First-principles data

At the r2SCAN + SOC level, Sn2Sb2Te5 (P-3m1) (remark: The undoped crystal's own electrons and holes change the coefficient by 10 μV/K or more up to 10¹⁸ per cm³ at 300 K, up to 10¹⁹ at 600 K and up to 10²⁰ at 900 K, and the second set's often at heavier doping and lower temperature too. Those values hang on the gap, and on giving electrons and holes the same relaxation time. r2SCAN usually makes a gap too narrow. HSE06 gives these bands a gap of 0.15 eV) shows a undoped Seebeck coefficient (a, 300 K) of 81 μV/K, a undoped Seebeck coefficient (a, 600 K) of 124 μV/K, a undoped Seebeck coefficient (c, 300 K) of 298 μV/K, a undoped Seebeck coefficient (c, 600 K) of 339 μV/K and a undoped Seebeck coefficient (c, 900 K) of 261 μV/K.
At the PBE level, In6S7 (P21/m) shows a formation energy of -0.52 eV per atom.
According to r²SCAN, monoclinic Ag2Se2O7 (P2_1/c) has an energy above hull of 57 meV/atom, a cohesive energy of 3.27 eV/atom and a density of 4.86 g/cm³.
At the r²SCAN level, Ba3Ga3Ge2 (Cmcm) shows a states at the Fermi level of 0.27 per eV per atom.